Computed values

- tetragonal Sc6Ru4FeCo (space group P4/mmm, tetragonal): optB88-vdW (remark: another spin order may be lower) total spin moment 1.10 μB per formula unit
- α-tin monosulfide (space group Pnma, orthorhombic): DFT (r2SCAN) total spin moment 0.00 μB per formula unit
- hexagonal Mg3ScN3 (space group P6_3/mmc, hexagonal): DFT (r2SCAN) total spin moment 0.00 μB per formula unit
- orthorhombic SrV2O5 (space group Pmmn, orthorhombic): DFT (r2SCAN) total spin moment 0.00 μB per formula unit
- rhombohedral BaPoO3 (space group R3c, rhombohedral): r2SCAN+rVV10 total spin moment 0.00 μB per formula unit
- HoTiB4 (space group P6/mmm): DFT (r2SCAN) (remark: 4f moments left out) total spin moment 0.00 μB per formula unit
- MoV3O8 (space group C2/m): hybrid DFT (HSE06) (remark: another spin order may be lower) total spin moment 5.00 μB per formula unit
- Mn2P (space group Pnma): DFT (r2SCAN) (remark: the magnetic order is undecided) total spin moment 5.1 μB per formula unit
- monoclinic AcCuSe2 (space group P2_1/c, monoclinic): DFT (r2SCAN) total spin moment 0.00 μB per formula unit
- Fe3Al (space group P63/mmc): MGGAC total spin moment 7.53 μB per formula unit
- triclinic W2Ru2Al11 (space group P-1, triclinic): DFT (PBE) total spin moment 0.00 μB per formula unit
- monoclinic Rb2GdP2S7 (space group C2, monoclinic): r2SCAN+rVV10 total spin moment 7.00 μB per formula unit